Simulation summary

Ba2NbIrO6 (Fm-3m) was studied in DFT-LDA, where its conventional cell volume equals 512.2 Å³ and its number of formula units Z equals 4.